First-principles data

(3 0 1) Bi2Ge2S5 surface (Pnma, No. 62) | r²SCAN | E_surf 0.18 J m-2